{"formula": "BiMg2O2(PO4)", "sg": "Pnma", "case": "interstitial O", "xc": "r2SCAN with HSE06 band edges", "remark": "further charges may be stable", "transition level above valence band (+1/0) [eV]": 1.04, "transition level below conduction band (+1/0) [eV]": 4.04, "transition level above valence band (0/-2) [eV]": 2.54, "transition level below conduction band (0/-2) [eV]": 2.54}
{"formula": "Hf₆N", "sg": "Pmma, no. 51", "xc": "DFT-r2SCAN", "formation energy [eV per atom]": -0.59}
{"formula": "Ca₂Ga₄MgZn₃", "sg": "P4̄m2, no. 115", "xc": "DFT-r2SCAN", "permittivity at 633 nm (ε1)": -4.6, "permittivity at 633 nm (ε2)": 20}
{"formula": "Fe4RuIr3", "sg": "I4/mmm", "xc": "DFT-r2SCAN", "states at the Fermi level [per eV per atom]": 0.30}
{"formula": "YZnGa2", "sg": "Cmcm", "case": "(111) surface", "xc": "DFT-r2SCAN", "surface energy [J/m²]": 1.19}
{"formula": "FeNi₆Pd", "sg": "P6̄m2, no. 187", "xc": "DFT-r2SCAN", "unscreened plasma energy of free electrons [eV]": 5.85, "least unscreened plasma energy over polarisations [eV]": 5.76, "plasmonic quality −ε1/ε2 at 633 nm": 0.42, "sunlight absorbed by an opaque piece [%]": 30, "daylight through a 10 nm film [%]": 17, "width of hyperbolic range [eV]": 0.00}
{"formula": "ordered SrGe₀.₅Si₀.₅", "sg": "P2₁/m, no. 11", "xc": "DFT-r2SCAN", "mean Bader charge (Sr) [e]": 1.30, "mean Bader charge (Ge) [e]": -1.35, "mean Bader charge (Si) [e]": -1.25}
{"formula": "O₆Re₂Sc (111̄) surface", "sg": "P2₁/c, no. 14", "case": "terminated by O over 2 O", "xc": "DFT-r2SCAN", "tensile surface stress averaged over directions [N/m]": 0.9}